- wurtzite beryllium selenide (P6₃mc): MACE-MPA-0 (machine-learned potential) unit cell volume 71.62 Å³, number of atoms in the cell 4
- delta-molybdenum mononitride (P6₃mc): PET-MAD-S 1.6 (machine-learned potential) unit-cell volume (Z = 8) 161.0 Å³
- Cu₄ZrTe₄ (I-42m): r²SCAN+rVV10 unit cell volume 439.2 Å³, number of formula units Z 2, volume per atom 24.40 Å³
- FeCo₂PdNi₄ (Pmmm): MACE-MPA-0 (machine-learned potential) unit cell volume 93.68 Å³, number of atoms in the cell 8
- Ti₃Fe₂Pd (P4/mmm): OFR2 unit cell volume 80.62 Å³, number of formula units Z 1
- Ti₄NiGe₃ (I4/mcm): r²SCAN cell volume V (Z = 4) 481.0 Å³
- SbOI₃ (C2/m): r²SCAN+D3(BJ) volume of the unit cell 629.9 Å³, number of formula units Z 4
- Mn₆Fe₃Sb₈ (C2): r²SCAN volume of the conventional unit cell (Z = 2) 681.7 Å³, volume per atom 20.05 Å³
- LiNiGe (Pnma): GGA-PBE volume of the conventional unit cell (Z = 4) 170.9 Å³
- Ti₃SbB₃O₁₃ (R3): r²SCAN unit-cell volume (hexagonal axes, Z = 3) 598.8 Å³
- Ga₄TeSe₂S (P3m1): LDA unit cell volume 191.9 Å³, number of formula units Z 1
- HfSnS₄ (Imma): MACE-MPA-0 (machine-learned potential) volume of the conventional unit cell (Z = 4) 574.5 Å³
- Na2SrPt3H9 (P-3m1): r²SCAN volume of the unit cell 150.2 Å³, number of formula units Z 1, volume per atom 10.01 Å³
- PbTiS₃ (Pm-3m): PET-MAD-S 1.6 (machine-learned potential) conventional cell volume (Z = 1) 107.8 Å³
- iron digermanide (FeGe₂) (Fmmm): PET-OMat-S (machine-learned potential) conventional cell volume (24 atoms) 349.4 Å³
- ordered Mg₀.₅Hg₀.₅Se (P-4m2): CHGNet 0.3.0 (machine-learned potential) cell volume V 115.9 Å³, number of atoms in the cell 4
- Al₆O (R-3m): r²SCAN volume of the unit cell (hexagonal axes, 42 atoms) 901.3 Å³
- Y3InS6 (Cmc21): GGA-PBEsol volume of the unit cell (40 atoms) 910.2 Å³, volume per atom 22.75 Å³
- Sr2YO3 (Immm): r²SCAN unit-cell volume 213.0 Å³, number of atoms in the cell 12
- ordered Sr₀.₅Ca₀.₅SO₄ (R-3): GGA-PBEsol unit cell volume (hexagonal axes) 459.2 Å³, number of atoms in the cell 36
- MgNi4As2 (P42/mnm): r²SCAN+rVV10 unit cell volume 184.2 Å³, number of formula units Z 2
- Cs₃OsS₄ (I4/mmm): MACE-MPA-0 (machine-learned potential) (remark: doubtful: it relaxed to a cell whose proportions differ from the given one's by over 8%) unit cell volume 574.7 Å³, number of formula units Z 2
- Hf₃S₄Se₂ (P-3m1): LDA unit cell volume (Z = 1) 193.3 Å³
- ZrIrP (F-43m): r²SCAN volume of the unit cell 217.4 Å³, number of formula units Z 4, volume per atom 18.12 Å³